| Crystal | Space group | Theory | Remark | Total spin moment per formula unit [μB] |
|---|---|---|---|---|
| PtIrFeTa | Pmmm, no. 47 | r²SCAN | - | 2.0 |
| KH | Fm-3m | GGA-PBE | - | 0.00 |
| Y$_{3}$O$_{3}$SeF | R$\bar{3}$m, no. 166 | r²SCAN+rVV10 | - | 0.00 |
| SrTl$_{4}$S$_{3}$ | I4/mcm, no. 140 | r²SCAN+rVV10 | - | 0.00 |
| LiFe3O5 | P21 | GGA-PBE | - | 0.00 |
| MnCoS$_{3}$ | P2$_{1}$/m, no. 11 | DFT-LDA | another spin order may be lower | 2.25 |
| Fe2P-type Pt2Ge | P-62m | r²SCAN | - | 0.00 |
| RuZrCa$_{2}$O$_{6}$ | C2/m, no. 12 | GGA-PBE | another spin order may be lower | 2.0 |
| ZrOF$_{2}$ | P4/mmm, no. 123 | r²SCAN+rVV10 | - | 0.00 |
| SnBaSb$_{2}$S$_{6}$ | R$\bar{3}$, no. 148 | r²SCAN | - | 0.00 |
| GeRuSiO$_{6}$ | P2$_{1}$, no. 4 | r²SCAN | - | 0.00 |
| RaZnTe2 | Cmc21 | r²SCAN | - | 0.00 |